Computed values

r²SCAN+rVV10 predicts that C13H20BrNO4 (space group P-1) has an electrons per atom (filled shells, N 2p) of 3.6, a band centre from the valence band top (filled shells, N 2p) of -5.23 eV, an electrons per atom (filled shells, Br 4p) of 5.2 and a band centre from the valence band top (filled shells, Br 4p) of -1.41 eV.
r²SCAN gives In4RhLa (space group Pmma) an electrons per atom (filled shells, In 5s) of 1.0, a band centre from the Fermi level (filled shells, In 5s) of -6.23 eV, an electrons per atom (filled shells, In 5p) of 2.0 and a band centre from the Fermi level (filled shells, In 5p) of -3.51 eV.
r²SCAN+rVV10 gives C7H7I2N (space group Pbcn) an electrons per atom (filled shells, C 2p) of 2.8, a band centre from the valence band top (filled shells, C 2p) of -5.01 eV, an electrons per atom (filled shells, H 1s) of 0.7, a band centre from the valence band top (filled shells, H 1s) of -5.17 eV, an electrons per atom (filled shells, N 2p) of 3.5 and a band centre from the valence band top (filled shells, N 2p) of -4.14 eV.
r²SCAN predicts that GaRhCoFe (space group F-43m) has an electrons per atom (filled shells, Ga 4s) of 1.2, a band centre from the Fermi level (filled shells, Ga 4s) of -7.79 eV, an electrons per atom (filled shells, Ga 4p) of 2.6 and a band centre from the Fermi level (filled shells, Ga 4p) of -4.11 eV.
r²SCAN+U+rVV10 predicts that CrRb4Br6 (space group P4/mnc) has an electrons per atom (filled shells, Rb 4p) of 6.0, a band centre from the valence band top (filled shells, Rb 4p) of -10.63 eV, an electrons per atom (filled shells, Cr 3d) of 4.6, a band centre from the valence band top (filled shells, Cr 3d) of -1.81 eV, an electrons per atom (filled shells, Br 4p) of 5.7 and a band centre from the valence band top (filled shells, Br 4p) of -2.54 eV.
r²SCAN predicts that TiMn4Pt15 (space group P4/mmm) has an electrons per atom (filled shells, Ti 3d) of 2.8, a band centre from the Fermi level (filled shells, Ti 3d) of -3.06 eV, an electrons per atom (filled shells, Mn 3d) of 5.5, a band centre from the Fermi level (filled shells, Mn 3d) of -2.87 eV, an electrons per atom (filled shells, Pt 5d) of 9.0 and a band centre from the Fermi level (filled shells, Pt 5d) of -3.54 eV.
r²SCAN+rVV10 gives EuLiSb (space group Pnma) an electrons per atom (filled shells, Eu 5d) of 1.5, an electrons per atom (filled shells, Eu 4f) of 6.9, a band centre from the Fermi level (filled shells, Eu 4f) of -0.31 eV, an electrons per atom (filled shells, Sb 5s) of 1.5, a band centre from the Fermi level (filled shells, Sb 5s) of -9.33 eV and an electrons per atom (filled shells, Sb 5p) of 4.1.
r²SCAN+rVV10 predicts that CoTi4Te8 (space group C2/m) has an electrons per atom (filled shells, Te 5p) of 4.4 and a band centre from the Fermi level (filled shells, Te 5p) of -3.30 eV.
r²SCAN gives Lu2MnO2Se2 (space group P-4m2) an electrons per atom (filled shells, Lu 5d) of 1.3, a band centre from the valence band top (filled shells, Lu 5d) of -3.77 eV, an electrons per atom (filled shells, Lu 4f) of 14, a band centre from the valence band top (filled shells, Lu 4f) of -3.65 eV, an electrons per atom (filled shells, Mn 3d) of 5.3 and a band centre from the valence band top (filled shells, Mn 3d) of -2.62 eV.
r²SCAN gives Ga3Pd2Mg4 (space group C2/m) an electrons per atom (filled shells, Pd 4d) of 9.4, a band centre from the Fermi level (filled shells, Pd 4d) of -3.83 eV, an electrons per atom (filled shells, Ga 4s) of 1.4, a band centre from the Fermi level (filled shells, Ga 4s) of -6.56 eV, an electrons per atom (filled shells, Ga 4p) of 2.9 and a band centre from the Fermi level (filled shells, Ga 4p) of -2.92 eV.
r²SCAN+U predicts that FeV2P3O12 (space group P-1) has an electrons per atom (filled shells, Fe 3d) of 6.1, a band centre from the valence band top (filled shells, Fe 3d) of -4.09 eV, an electrons per atom (filled shells, V 3d) of 3.0, a band centre from the valence band top (filled shells, V 3d) of -3.56 eV, an electrons per atom (filled shells, P 3p) of 1.0 and a band centre from the valence band top (filled shells, P 3p) of -7.05 eV.
r²SCAN gives DyAgPb (space group P63mc) an electrons per atom (filled shells, Pb 6p) of 3.3 and a band centre from the Fermi level (filled shells, Pb 6p) of -2.61 eV.
r²SCAN gives BiAgMg3 (space group P21/m) an electrons per atom (filled shells, Ag 4d) of 9.9, a band centre from the Fermi level (filled shells, Ag 4d) of -5.54 eV, an electrons per atom (filled shells, Bi 6s) of 1.9, a band centre from the Fermi level (filled shells, Bi 6s) of -11.51 eV, an electrons per atom (filled shells, Bi 6p) of 4.6 and a band centre from the Fermi level (filled shells, Bi 6p) of -3.07 eV.
r²SCAN gives Ga2AuMgLa (space group Imm2) an electrons per atom (filled shells, Ga 4s) of 1.2, a band centre from the Fermi level (filled shells, Ga 4s) of -6.46 eV, an electrons per atom (filled shells, Ga 4p) of 2.5 and a band centre from the Fermi level (filled shells, Ga 4p) of -2.62 eV.
r²SCAN gives Zn3RuY10 (space group P63/mmc) an electrons per atom (filled shells, Y 4d) of 2.1, a band centre from the Fermi level (filled shells, Y 4d) of -1.23 eV, an electrons per atom (filled shells, Ru 4d) of 7.6, a band centre from the Fermi level (filled shells, Ru 4d) of -2.29 eV, an electrons per atom (filled shells, Zn 3d) of 9.9 and a band centre from the Fermi level (filled shells, Zn 3d) of -6.95 eV.
r²SCAN predicts that Sr6Rh2Pd (space group P-31m) has an electrons per atom (filled shells, Rh 4d) of 9.2, a band centre from the Fermi level (filled shells, Rh 4d) of -1.41 eV, an electrons per atom (filled shells, Pd 4d) of 9.8 and a band centre from the Fermi level (filled shells, Pd 4d) of -2.61 eV.